Calculated properties

compound; symmetry; method; result
MgAg3Ga2; Pmmn; r²SCAN; "unit cell volume 205.6 Å³; number of formula units Z 2"
La3Ge5; P-62c; r²SCAN; "unit cell volume 397.9 Å³; number of atoms in the cell 16"
Ba3TaTi2O9; P4/mmm; SevenNet-0 (machine-learned potential); unit cell volume (Z = 1) 204.0 Å³
WAs2; Cmc2_1; PBEsol; "unit cell volume 201.8 Å³; number of atoms in the cell 12; volume per atom 16.82 Å³"
MnAs2O6; P-31m; PBEsol; "unit cell volume (9 atoms) 95.05 Å³; volume per atom 10.56 Å³"
Pt5Al; P4/mmm; PET-OMat-S (machine-learned potential); unit cell volume (6 atoms) 91.45 Å³
PtAuAg2; R3m; r²SCAN; "unit cell volume (hexagonal axes) 199.7 Å³; number of atoms in the cell 12"
La2BiN; P4/nmm; r²SCAN+rVV10; "unit cell volume 219.8 Å³; number of formula units Z 2; volume per atom 27.48 Å³"
AgAlTe2; I-42d; r²SCAN; unit cell volume (Z = 4) 491.5 Å³
L12 TiZn3; Pm-3m; LAK; unit cell volume (4 atoms) 60.89 Å³
BaLaSn2O6; P4/mmm; PBEsol; "unit cell volume (Z = 1) 144.7 Å³; volume per atom 14.47 Å³"
MgCdZnHgTe4; Aem2; PBEsol; "unit cell volume 1051 Å³; number of formula units Z 4"
Sc2TeS; P6_3/mmc; PET-MAD-S 1.6 (machine-learned potential); "unit cell volume 168.4 Å³; number of formula units Z 2"
MgMn2SnO6; R3; r²SCAN; "unit cell volume (hexagonal axes) 321.9 Å³; number of formula units Z 3"
Ca2AlSi3; Fmmm; r²SCAN; "unit cell volume 1020 Å³; number of atoms in the cell 48"
UAu2; P6/mmm; r²SCAN; "unit cell volume (Z = 1) 62.73 Å³; volume per atom 20.91 Å³"
B1 BaTe; -; PET-OMAD-S (machine-learned potential); unit cell volume (8 atoms) 334.9 Å³
SbAs; R3m; PBE; "unit cell volume (hexagonal axes) 160.4 Å³; number of formula units Z 3; volume per atom 26.73 Å³"
MgIn8; I4/mmm; r²SCAN; "unit cell volume 459.2 Å³; number of formula units Z 2; volume per atom 25.51 Å³"
Ca2Fe3RuSi4; P1; r²SCAN; unit cell volume (Z = 1) 161.4 Å³
BaSrH3Cl; C2/m; PET-OMat-S (machine-learned potential); "unit cell volume 459.9 Å³; number of atoms in the cell 24"
RhPtB; Pmn21; r²SCAN; "unit cell volume 74.64 Å³; number of atoms in the cell 6; volume per atom 12.44 Å³"
Pb2MgZnSe4; Pmmm; SevenNet-0 (machine-learned potential); "unit cell volume 204.0 Å³; number of atoms in the cell 8; volume per atom 25.50 Å³"
CoPt2NiSi4; Pm; r²SCAN; "unit cell volume 106.6 Å³; number of atoms in the cell 8"
wurtzite ZnSe; -; PBEsol; "unit cell volume 89.30 Å³; number of formula units Z 2; volume per atom 22.33 Å³"
TaNb2P3; P-6m2; PBE; "unit cell volume 96.03 Å³; number of formula units Z 1"
Ba2ZnAgN; P4/mmm; r²SCAN; unit cell volume (Z = 1) 130.0 Å³
Nb4Co; I4/m; PET-OMat-S (machine-learned potential); "unit cell volume 168.4 Å³; number of atoms in the cell 10"
Sc6Ir7Al16; Fm-3m; r²SCAN; "unit cell volume 1864 Å³; number of formula units Z 4; volume per atom 16.07 Å³"
La2Pd2S5; I4/m; r²SCAN+rVV10; "unit cell volume 810.7 Å³; number of formula units Z 4"
MgGeN2; R3m; AM05; unit cell volume (hexagonal axes, Z = 3) 147.3 Å³
ScInN2; R-3m; PET-OMat-S+D3(BJ) (machine-learned potential); unit cell volume (hexagonal axes, 12 atoms) 143.5 Å³